DFT results

r2SCAN meta-GGA run on rhombohedral Ni3C finished: resistivity at 300 K (a) = 33 μΩ cm, resistivity at 300 K (c) = 22 μΩ cm
r2SCAN meta-GGA run on MgCd2Sn (No. 123) finished: density of states within about 0.2 eV of the Fermi level = 0.367 states/eV per atom, shear modulus (Hill average) = 11.74 GPa, Young's modulus (Hill average) = 32.81 GPa, elastic constant C11 = 85.27 GPa, elastic constant C12 = 36.81 GPa, elastic constant C13 = 39.41 GPa
HSE12s run on 1T-VSe2 (No. 164), uniaxial strain ε = -2% along [0001] finished: largest spin moment on one atom = 1.793 μB
r2SCAN meta-GGA run on Mg3Pd (P63cm) finished: plasma energy = 5.4 eV, root mean square Fermi speed = 0.72 ×10⁶ m/s, coupling weighted logarithmic mean phonon energy = 12 meV, coupling weighted root mean square phonon energy = 19 meV, lambda times mean square phonon energy = 120 meV², phonon energy below which half of lambda lies = 12 meV
r2SCAN+rVV10 run on non-crystalline As–Te–Se (50 at.% As, 40 at.% Te and 10 at.% Se) (remark: a learned potential made the glass) finished: harmonic heat capacity (100 K) = 0.195 J/(g K), harmonic heat capacity (150 K) = 0.225 J/(g K), harmonic heat capacity (200 K) = 0.238 J/(g K), harmonic heat capacity (250 K) = 0.245 J/(g K), harmonic heat capacity (300 K) = 0.249 J/(g K), harmonic heat capacity (400 K) = 0.253 J/(g K)
r2SCAN + SOC run on Mg2Rh5AlB2 (No. 127) (remark: The undoped crystal's own electrons and holes change the coefficient by 10 μV/K or more up to 10²¹ per cm³ at 300 K, up to 10²¹ at 600 K and up to 10²¹ at 900 K, and the second set's often at heavier doping and lower temperature too. Those values hang on the overlap, and on giving electrons and holes the same relaxation time. r2SCAN can close a real gap) finished: undoped conductivity over relaxation time (a, 300 K) = 210 ×10¹⁸ per Ω m s, undoped conductivity over relaxation time (a, 600 K) = 210 ×10¹⁸ per Ω m s, undoped conductivity over relaxation time (a, 900 K) = 200 ×10¹⁸ per Ω m s, undoped conductivity over relaxation time (c, 300 K) = 630 ×10¹⁸ per Ω m s, undoped conductivity over relaxation time (c, 600 K) = 630 ×10¹⁸ per Ω m s, undoped conductivity over relaxation time (c, 900 K) = 630 ×10¹⁸ per Ω m s
DFT (PBEsol) run on RbK2ScBr6 (R3) finished: volume = 36.8 Å³ per atom
r2SCAN meta-GGA run on Ba3Ag2In (P4/mmm) finished: bulk modulus = 25 GPa
r2SCAN+rVV10 run on tetragonal Ba2ZnN2 (101) covered by zinc-blende BeTe (110), fit 3 finished: work of separation = 0.336 J/m², shortest distance across = 3.64 Å, interface dipole = 2.02 eV
r2SCAN meta-GGA run on BaTi2As2 (No. 139) finished: permittivity at 633 nm (ε1) = 6.9, permittivity at 633 nm (ε2) = 6.7
r2SCAN meta-GGA run on NiAl12 (Im-3) finished: unscreened plasma energy of free electrons = 7.01 eV, lowest plasmon = 16.16 eV, plasmonic quality −ε1/ε2 at 633 nm = 1.3, sunlight absorbed by an opaque piece = 17 %, daylight through a 10 nm film = 9 %, mean interband ε2 from 800 to 2500 nm = 102
HSE06 hybrid DFT run on Cu3In2GaSe6 (No. 5), Cu vacancy (V_Cu), site 2a: 0 0 0 finished: transition level above valence band (0/-1) = 0.04 eV, transition level below conduction band (0/-1) = 0.91 eV